First-principles data

When In4SSeTe4 (Pm) (on the lattice of Sb4SSeTe4) is calculated with DFT (LDA), the calculated E_gap is 0.00 eV.
When Al2MgSe4 (I-42m, No. 121) (at 600 K) is calculated with r2SCAN+rVV10, the third- to second-order force ratio F_3/F_2 in percent at classical thermal displacements is 25, the 100 × τ_4ph⁻¹/τ_total⁻¹ for heat-carrying modes is 16 and the coherence contribution to lattice thermal conductivity in percent is 3.
We ran r2SCAN+rVV10 on CuN3Si2 (Cmc2_1, No. 36) and found that its calculated direct band gap is 3.08 eV.
We ran r2SCAN + spin-orbit coupling on hole transport in niobium titanium phosphate (TiNb(PO4)3) (R3c, No. 161) (remark: The holes are so heavy that they may hop rather than move in bands, which the calculation assumes) and found that its Seebeck coefficient at 600 K and a carrier concentration of 1e+18 cm⁻³ is 793 μV K⁻¹, its Seebeck coefficient at 600 K and a carrier concentration of 1e+19 cm⁻³ is 594 μV K⁻¹, its Seebeck coefficient at 600 K and a carrier concentration of 1e+20 cm⁻³ is 396 μV K⁻¹ and its Seebeck coefficient at 600 K and a carrier concentration of 1e+21 cm⁻³ is 200 μV K⁻¹.
We ran r2SCAN with HSE06 band edges on the C_{As} defect in AsGaSZn (R3m, No. 160) (in the growth that favours it most) and found that its charge-state 0 formation energy (E_F at the VB maximum) is 2.18 eV and its charge-state -1 formation energy (E_F at the VB maximum) is 2.22 eV.
We ran DFT-r2SCAN on Mg3PtRh2 (P4/mmm, No. 123) and found that its ρλ along the worst axis is 13.0 ×10⁻¹⁶ Ω m².
We ran DFT-r2SCAN on La3Pt2Sn7 (Cmmm) and found that its Re(ε) at 633 nm is -2.6 and its absorptive part ε_2 of the complex permittivity for 633 nm light is 22.
We ran DFT-r2SCAN on Al7Zn (Fm-3m, No. 225) and found that its ħω_p is 10.09 eV, its √⟨v_F²⟩ is 14.3 ×10⁵ m/s and its ρ_0 × λ is 7.28 ×10⁻¹⁶ Ω m².
When Ba2C2F3GdO6 (Pbcn, No. 60) is calculated with DFT-r2SCAN, the energy above the convex hull is 0.0 meV atom⁻¹, the E_coh is 6.10 eV atom⁻¹ and the density is 5.13 g/cm3.
We ran DFT-r2SCAN on Al4Mg4Y5 (I4/m, No. 87) and found that its mean Y Bader volume is 20.6 Å3, its mean Mg Bader volume is 10.0 Å3 and its mean Al Bader volume is 45.2 Å3.
We ran r2SCAN+rVV10 on CuMg2Pt (Fm-3m, No. 225) and found that its ΔE_f is -0.50 eV atom⁻¹.
When K2TeCl4I2 (I4/mmm) (at 4.5 GPa) is calculated with DFT-PBEsol, the frequency of the lowest Γ-point optical mode (negative values denote imaginary frequencies) is -70.60 cm⁻¹, the average high-frequency dielectric constant is 5.324, the mean long-wavelength refractive index is 2.307 and the linear birefringence (e-ray index minus o-ray index) is 0.430.
We ran HSE06 + spin-orbit coupling on the interface of Al0.125Ga0.875As0.8125P0.1875 with Al0.25Ga0.75As0.375P0.625, coherently strained to (001)-oriented GaAs and found that its conduction band discontinuity ΔE_c (positive if higher in the second layer) is -0.00844 eV, its valence band discontinuity ΔE_v (positive if higher in the first layer) is 0.188 eV, its calculated band gap E_g of the first layer is 1.60 eV and its calculated band gap E_g of the second layer is 1.78 eV.
We ran r2SCAN and HSE06 on glaserite-type NaO8Rb3Ru2 and found that its strongest infrared line wavenumber is 771 cm⁻¹, its intensity of the strongest IR band is 2053 km/mol, its total infrared intensity is 4807 km/mol and its ω_LO,max is 890 cm⁻¹.
We ran r2SCAN+U on NiO4Pt (Cmmm, No. 65) and found that its distance between the nearest platinum and oxygen atoms is 1.90 angstrom and its distance between the nearest nickel and oxygen atoms is 1.97 angstrom.
We ran DFT-r2SCAN on Y2Ti2O5S2 (I4/mmm) (at 600 K) and found that its frequency at 50% cumulative lattice thermal conductivity for 100 nm grains is 104 cm⁻¹ and its frequency at 90% cumulative lattice thermal conductivity for 100 nm grains is 358 cm⁻¹.